Compound & Space group & Functional & Stiffness matrix element C$_{11}$ [GPa] & Stiffness matrix element C$_{12}$ [GPa] & Stiffness matrix element C$_{13}$ [GPa] & Stiffness matrix element C$_{33}$ [GPa] & Stiffness matrix element C$_{44}$ [GPa] & Stiffness matrix element C$_{14}$ [GPa] \\
\hline
SrLaPS & R3m, rhombohedral & r²SCAN+rVV10 & 116 & 33.7 & 40.6 & 98.0 & 46.8 & 11.9 \\